Simulation summary

- Ag2ZnIn2S5 (space group No. 8): perturbation theory (r²SCAN) high-frequency dielectric constant used as input to AMSET 6.5
- TiTa (space group No. 123): DFT-PBEsol atomic volume 17.1 Å^3/atom
- SrRu2O8 (space group No. 148): DFT-r2SCAN calculated band gap Eg of the nonmetallic spin channel 2.79 eV
- PaCoGe (space group No. 62): DFT-r2SCAN κph,a (300 K, r2SCAN BTE) 2.37 W/(m·K), lattice thermal conductivity along the b axis at room temperature (BTE, r2SCAN) 4.62 W/(m·K), c-axis lattice thermal conductivity at room temperature from the Boltzmann transport equation with r2SCAN 3.62 W/(m·K), phonon mean-free-path at a normalised accumulated thermal conductivity of 0.5 at room temperature (Peierls–Boltzmann equation, r²SCAN) 49.9 nm, directionally averaged lattice thermal conductivity κl at room temperature for a monoisotopic composition (Peierls–Boltzmann equation, r2SCAN) 3.55 W/(m·K), four-phonon scattering fraction for heat-carrying modes at room temperature from the Boltzmann transport equation with r2SCAN 5.0 %
- Rb2HgBr (space group No. 63): r²SCAN+rVV10 average QTAIM charge of Rb 0.76 e, average QTAIM charge of Hg -0.66 e, average QTAIM charge of Br -0.86 e
- Ni4Ge3Si (space group No. 6): DFT-r2SCAN Drude plasma energy ħΩ_p 5.24 eV, rms Fermi velocity ⟨v_F²⟩^(1/2) 7.11 ×10⁵ m/s, interconnect figure of merit ρλ 13.2 ×10⁻¹⁶ Ω m², minimum plasma frequency 4.93 eV, maximum Drude plasma frequency 5.41 eV, resistivity–mean free path product along the best axis 11.5 ×10⁻¹⁶ Ω m²
- ferroelectric orthorhombic hafnium dioxide, missing O atom (VO), on the 4a site, fractional coordinates 0.13, 0.43, 0.36: DD-RSH-CAM 300 K emission peak width (FWHM) for capture of a VBM hole by the +1 charge state 0.65 eV
- RbMgP (space group No. 129): PET-OMat-S (machine-learned potential) lowest optical-branch frequency at the BZ center (negative for an imaginary mode) 70.25 cm^-1, mean κ_lat (T = 300 K) 2.782 W/(m·K), in-plane (⊥ c) lattice thermal conductivity at room temperature 3.700 W/(m·K), lattice contribution to the c-axis thermal conductivity at room temperature 0.947 W/(m·K), mean phonon thermal conductivity κph at room temperature, excluding phonon-isotope scattering 2.815 W/(m·K)
- Mg4Pd2Ag (space group No. 166): DFT-r2SCAN unscreened Drude plasma energy 6.30 eV, minimum unscreened ħω_p over polarizations 5.97 eV, position of the lowest plasmon resonance 7.19 eV, −Re(ε)/Im(ε) at a wavelength of 633 nm 2.0, solar absorptance of an opaque sample 21 %, visible light transmittance of a 10 nm film 42 %
- ZrCoP (space group Pnma): DFT-r2SCAN average phonon frequency 246 cm^-1, Debye temperature from the mean phonon frequency 471 K, maximum phonon gap 50 cm^-1, zero-point energy 45.7 meV per atom, constant-volume specific heat (Cv, 298 K) 0.364 J/(g K)
- Ag3FeCl2F6 (space group C2/m): r²SCAN+U DOS at the Fermi level 0.20 per eV per atom
- amorphous Ta57Zr43 oxide: r²SCAN+rVV10 (remark: a learned potential made the glass) density 6.982 g cm⁻³, elastic modulus 118.023 GPa, mean number of nearest neighbours around a cation 6.076, mean nearest-neighbour bond distance 2.042 Å, E_form -3.271 eV atom⁻¹